DFT results

[r2SCAN+rVV10] K3LaU2Se6 in C2/m, No. 12: volume of the unit cell = 740.9 Å³, number of atoms in the cell = 24
[PET-OMat-S (machine-learned potential)] HfTiMoN3 in P3m1, No. 156: unit cell volume = 63.13 Å³, number of atoms in the cell = 6
[PET-OMat-S (machine-learned potential)] RhFe4 in R-3m, No. 166: unit cell volume (hexagonal axes, Z = 3) = 175.2 Å³
[HSE06+D3(BJ)] LaY3O4Br2I2 in I4mm, No. 107: unit cell volume (24 atoms) = 511.9 Å³
[DFT-r2SCAN] MgGa2Al2 in I4/mmm, No. 139: unit cell volume = 185.9 Å³, number of atoms in the cell = 10
[SevenNet-0 (machine-learned potential)] Ag2MnSiS4 in I-42m, No. 121: cell volume V = 346.9 Å³, number of atoms in the cell = 16
[DFT-r2SCAN] NbRu4Mo in C2/m, No. 12: unit cell volume (12 atoms) = 177.8 Å³
[PET-MAD-S 1.6 (machine-learned potential)] Cd3ZnS2Se2 in Pm: unit cell volume = 203.5 Å³, number of formula units Z = 1
[r2SCAN+U] Al2VO4(PO4) in P222_1, No. 17: cell volume = 390.2 Å³, number of atoms in the cell = 24
[GFN1-xTB (tight binding)] BP in P-6m2, No. 187: cell volume V (4 atoms) = 63.60 Å³
[r2SCAN+U] ZnFe4GaO8 in R3m, No. 160: unit cell volume (hexagonal axes) = 449.4 Å³, number of formula units Z = 3
[DFT-r2SCAN] Sc3In2GaN6 in P2/m: conventional cell volume (Z = 1) = 139.0 Å³
[revPBE] PbSi3 in P-4m2: unit cell volume (4 atoms) = 101.3 Å³, volume per atom = 25.33 Å³
[DFT-PBEsol] ordered CdSn0.5Si0.5As2 in C2, No. 5: cell volume V = 413.1 Å³, number of atoms in the cell = 16, volume per atom = 25.82 Å³
[r2SCAN+rVV10] KAmGeS4 in P21: unit cell volume = 357.4 Å³, number of atoms in the cell = 14, volume per atom = 25.53 Å³
[DFT-PBE] LiPt in P-6m2: volume of the conventional unit cell = 27.88 Å³, number of formula units Z = 1, volume per atom = 13.94 Å³
[DFT-PBE] KGaSnSe4 in I222: volume of the conventional unit cell (Z = 2) = 474.3 Å³
[MACE-MPA-0 (machine-learned potential)] RuNiSi4 in R-3m: cell volume (hexagonal axes) = 258.7 Å³, number of formula units Z = 3
[MACE-MPA-0 (machine-learned potential)] Al5N3O3 in Pmm2, No. 25: cell volume V (Z = 1) = 127.7 Å³
[PET-OMat-S (machine-learned potential)] ZrOsCoGa in F-43m, No. 216: unit-cell volume (Z = 4) = 241.1 Å³, volume per atom = 15.07 Å³
[DFT-r2SCAN] Ba2Y2S5 in P21/m: unit-cell volume = 501.1 Å³, number of atoms in the cell = 18
[DFT-r2SCAN] TiFeNi14 in P4/mmm, No. 123: unit-cell volume (16 atoms) = 173.6 Å³
[PET-OMat-S (machine-learned potential)] ordered VSe0.5Te0.5 in P-6m2, No. 187 (remark: not the ground state): conventional cell volume (4 atoms) = 80.39 Å³
[DFT-r2SCAN] Sr2PtAgN in P4/mmm, No. 123: cell volume = 112.8 Å³, number of formula units Z = 1, volume per atom = 22.55 Å³